r2SCAN meta-GGA run on As2 O1 Sr4 (space group I4/mmm) finished: static dielectric constant = 36
r²SCAN+rVV10 run on RbB2F7 (space group Pc) finished: static dielectric constant = 4
DFT (PBE) run on 2H-YCuO₂, at a pressure of 12 GPa finished: static dielectric constant = 10
r²SCAN+D4 run on ZrCl₄ (zirconium tetrachloride) (space group P2/c) finished: static dielectric constant = 6
r2SCAN meta-GGA run on K₂PdF₄ (potassium tetrafluoropalladate(II)) (space group C2/m) finished: static dielectric constant = 5
DFT (PBEsol) run on LiGaS₂ (lithium thiogallate) (space group I4̄2d) finished: static dielectric constant = 8
r2SCAN meta-GGA run on Cd1 H1 Sb1 Sr1 (space group P3m1) finished: static dielectric constant = 19
DFT (PBEsol) run on C2 N7 Na3 Rb2 (space group Fmmm) finished: static dielectric constant = 8
DFT (PBEsol) run on ordered Sc₀.₅In₀.₅N (space group P4/mmm) (remark: doubtful) finished: static dielectric constant = 61
DFT (PBEsol) run on cadmium thiogallate (CdGa₂S₄) finished: static dielectric constant = 9 [measured: static permittivity 9.6 (along c, 300 K)]
r2SCAN meta-GGA run on Li₂MoO₄ (lithium molybdate) (space group I4̄) finished: static dielectric constant = 5 [measured: Li2MoO4 (R-3): static permittivity 5.5 (ceramic, microwave frequency)]
DFT (PBEsol) run on Na3SbS4 (space group I-43m) finished: static dielectric constant = 13
r2SCAN meta-GGA run on Sc₂Se₃ (scandium(III) selenide) (space group P3̄1m) finished: static dielectric constant = 23
DFT-LDA run on wurtzite aluminum antimonide (remark: doubtful) finished: static dielectric constant = 13 [measured: AlSb (zincblende, F-43m): static permittivity 11.21 (300 K)]
r2SCAN meta-GGA run on Bi1 In1 Li2 S4 (space group P2/c) finished: static dielectric constant = 72
r2SCAN meta-GGA run on Cd1 F4 Li2 (space group C2/m) finished: static dielectric constant = 7